Simulation summary

Formula & Symmetry & System & Method & Remark & Result & lab value \\
\hline
CaRhGa$_{2}$ & Pnma, no. 62 & - & r2SCAN meta-GGA & - & orbital-resolved DOS at E$_{F}$ for Ca 3d (eV⁻¹ per Ca atom) 0.21; orbital-resolved DOS at E$_{F}$ for Rh 4d (eV⁻¹ per Rh atom) 0.37; orbital-resolved DOS at E$_{F}$ for Ga 4s (eV⁻¹ per Ga atom) 0.021; orbital-resolved DOS at E$_{F}$ for Ga 4p (eV⁻¹ per Ga atom) 0.27 & - \\
Nb4O9(O2) & P1 & - & r2SCAN meta-GGA & - & average volume per atom 12.2 Å³/atom & - \\
Cd4BeSe5 & I-4 & interstitial Cd, in the growth that favours it most & r²SCAN+rVV10 with HSE06 band edges & - & charge-state +2 formation energy (E$_{F}$ at the VB maximum) -0.66 eV & - \\
Al4P3As & R3m & - & PET-OMat-S (machine-learned potential) & - & enthalpy of formation -0.59 eV per atom & - \\
GaF$_{3}$(01$\bar{1}$2) [R$\bar{3}$c] covered by TaN(10$\bar{1}$0) [P$\bar{6}$2m] & - & - & r²SCAN+rVV10 & this method failed a lab check: work of separation & work of interfacial separation 2.00 J/m² & - \\
AgCuIn$_{2}$Te$_{4}$ (110) & I$\bar{4}$, no. 82 & Te-terminated, with AgIn beneath, from the bulk band edges & HSE06 hybrid DFT & - & surface ionization potential (IP) 5.29 eV & - \\
C11H17NO2 & P21 & - & r²SCAN+rVV10 & - & second-order elastic constant C$_{44}$ 7.3 GPa; second-order elastic constant C$_{55}$ 8.9 GPa; second-order elastic constant C$_{66}$ 5.2 GPa; second-order elastic constant C$_{15}$ 0.8 GPa; second-order elastic constant C$_{25}$ -2.2 GPa; second-order elastic constant C$_{35}$ 1.1 GPa & - \\
Li$_{3}$CoC$_{4}$ & Immm, no. 71 & - & DFT (PBEsol) & - & net magnetic moment μ 0.02 μB/atom & - \\
1T-PdSe$_{2}$ & P$\bar{3}$m1, no. 164 & - & rVV10 & - & DOS near E$_{F}$ (about ±0.2 eV) 0.437 states/eV per atom; Fermi velocity averaged over the Fermi surface 5.370 10⁵ m/s & - \\
NaBaB9O15 & R3c & - & r2SCAN meta-GGA & - & second-order elastic constant C$_{11}$ 71.4 GPa; second-order elastic constant C$_{12}$ 28.1 GPa; second-order elastic constant C$_{13}$ 38.9 GPa; second-order elastic constant C$_{33}$ 104 GPa; second-order elastic constant C$_{44}$ 33.6 GPa; second-order elastic constant C$_{14}$ 15.9 GPa & - \\
V$_{2}$MoB$_{4}$ (100) & Immm, no. 71 & 4.5-Å-thick slab & r2SCAN meta-GGA & - & surface formation energy 3.52 J/m² & - \\
K$_{2}$ZrF$_{6}$ & P$\bar{6}$2m, no. 189 & - & HSE06+BSE & - & binding energy of the lowest zero-momentum exciton 2.808 eV; spectral position of the lowest-energy bright exciton 7.122 eV; n(589 nm) with excitonic effects 1.599 & K2ZrF6 (monoclinic, C2/c): refractive index 1.465 (at 589 nm, single value listed for a biaxial crystal) \\
W$_{2}$Cr & Cmcm, no. 63 & - & r2SCAN meta-GGA & - & W–Cr nearest-neighbor distance 2.59 Å & - \\
Pd$_{3}$In & Pmm2, no. 25 & keeping the Pd$_{3}$Ag lattice & DFT (PBEsol) & - & room-temperature resistivity 7.7 μΩ cm & - \\
PbCeCu$_{2}$Cl$_{8}$ & P$\bar{1}$, no. 2 & - & r²SCAN+rVV10 & - & spin polarization of the density of states at the Fermi level 100 % & - \\
ordered ScIn$_{0.25}$Ga$_{0.75}$ & Pmm2, no. 25 & - & r2SCAN meta-GGA & - & spontaneous magnetization 0.040 T; spin polarization of the density of states at the Fermi level 13 % & - \\